Formula & Symmetry & Theory & Result \\
\hline
Nb4W3Mo4 & C2/m & GGA-PBEsol & volume of the conventional unit cell (Z = 2) 354.4 Å³ \\
ordered Hf$_{0.5}$Ti$_{0.5}$O$_2$ & No. 14 & GGA-PBEsol & volume of the conventional unit cell 135.9 Å³; number of atoms in the cell 12 \\
ScMn6Al6 & Imm2 & r²SCAN & volume of the conventional unit cell 392.1 Å³; number of atoms in the cell 26; volume per atom 15.08 Å³ \\
NaH$_3$NBr & No. 4 & MACE-MPA-0+D3(BJ) (machine-learned potential) & volume of the conventional unit cell (12 atoms) 189.1 Å³ \\
L10 NiFe & P4/mmm & HISS & volume of the conventional unit cell (Z = 1) 23.24 Å³ \\
Ag2CdGeSe3Te & Cm & MACE-MPA-0+D3(BJ) (machine-learned potential) & volume of the conventional unit cell 438.8 Å³; number of formula units Z 2; volume per atom 27.43 Å³ \\
CaFe4Sb12 & Im-3 & RPBE & volume of the conventional unit cell 798.0 Å³; number of formula units Z 2; volume per atom 23.47 Å³ \\
ZnTe & No. 181 & HSE & volume of the conventional unit cell (6 atoms) 156.3 Å³ \\
ordered LiSrSb$_{0.75}$As$_{0.25}$ & No. 194 & r²SCAN & volume of the conventional unit cell 651.4 Å³; number of atoms in the cell 24; volume per atom 27.14 Å³ \\
Zn$_3$IrBa & No. 107 & r²SCAN-L & volume of the conventional unit cell (10 atoms) 220.6 Å³; volume per atom 22.06 Å³ \\
AuPdHf$_2$ & No. 225 & PET-OMat-S (machine-learned potential) & volume of the conventional unit cell (Z = 4) 303.6 Å³ \\
SnSr$_2$O$_4$ & No. 55 & r²SCAN & volume of the conventional unit cell 207.3 Å³; number of atoms in the cell 14 \\
PbSnO2S & I4mm & GGA-PBEsol & volume of the conventional unit cell 167.0 Å³; number of atoms in the cell 10 \\
Ni3Sn-type LaAl3 & P63/mmc & PET-MAD-S 1.6 (machine-learned potential) & volume of the conventional unit cell 179.9 Å³; number of atoms in the cell 8; volume per atom 22.49 Å³ \\
NiK$_2$O$_3$ & No. 15 & r²SCAN & volume of the conventional unit cell 356.4 Å³; number of atoms in the cell 24; volume per atom 14.85 Å³ \\
GaLaOTe$_2$ & No. 29 & GGA-PBEsol & volume of the conventional unit cell (20 atoms) 488.2 Å³; volume per atom 24.41 Å³ \\
YSiBO$_5$ & No. 144 & r²SCAN & volume of the conventional unit cell 251.0 Å³; number of formula units Z 3 \\
GaInCuNaTe$_4$ & No. 82 & PET-OMAD-S (machine-learned potential) & volume of the conventional unit cell 506.3 Å³; number of atoms in the cell 16 \\
AlTi$_3$ & No. 194 & r²SCAN-L & volume of the conventional unit cell 131.8 Å³; number of atoms in the cell 8 \\
K$_4$Si$_2$AsP$_3$ & No. 8 & r²SCAN & volume of the conventional unit cell 555.4 Å³; number of formula units Z 2; volume per atom 27.77 Å³ \\
Sn$_7$Ce$_3$ & No. 65 & r²SCAN & volume of the conventional unit cell (20 atoms) 549.6 Å³ \\
ThPt3B & P4mm & r²SCAN & volume of the conventional unit cell 83.35 Å³; number of atoms in the cell 5 \\
ZnZr$_2$ & No. 194 & GGA-PBEsol & volume of the conventional unit cell (Z = 2) 115.6 Å³; volume per atom 19.26 Å³ \\
ZrHf$_2$C$_3$ & No. 139 & HSE & volume of the conventional unit cell (12 atoms) 151.6 Å³ \\